DFT results

manganese metagermanate in R32 by PBEsol (remark: not the ground state) => unit-cell volume (hexagonal axes) 309.9 Å³, number of formula units Z 6
ordered Hf0.4Zr0.6N in R-3m by r²SCAN => unit-cell volume (hexagonal axes, 30 atoms) 356.1 Å³
Ga2Pt3La in P6/mmm by WC => unit-cell volume 108.9 Å³, number of atoms in the cell 6
PtNiFe2 in Pmmm by SevenNet-l3i5 (machine-learned potential) (remark: doubtful: it relaxed to a cell whose proportions differ from the given one's by over 8%) => unit-cell volume (Z = 1) 51.28 Å³
Zr3C2N in Immm by PET-OMAD-S (machine-learned potential) => unit-cell volume 148.8 Å³, number of formula units Z 2
RhFe4Ti in F-43m by r²SCAN => unit-cell volume (24 atoms) 311.3 Å³, volume per atom 12.97 Å³
VMn2I6 in Pnnm by HSE06 => unit-cell volume (Z = 2) 603.4 Å³
MoWPt8 in P4/m by EAM (force field) => unit-cell volume 154.5 Å³, number of atoms in the cell 10, volume per atom 15.45 Å³
WMo2O9 in Cmmm by PBE => unit-cell volume 365.7 Å³, number of formula units Z 2
PbBrF in P4/nmm by RPBE (remark: it relaxed far from the starting structure) => unit-cell volume 180.9 Å³, number of formula units Z 2, volume per atom 30.15 Å³
Al4ZnCdO8 in F-43m by PBEsol => unit-cell volume 562.7 Å³, number of formula units Z 4
Al3Ga3P5As in Pmm2 by PBE => unit-cell volume 255.7 Å³, number of atoms in the cell 12, volume per atom 21.31 Å³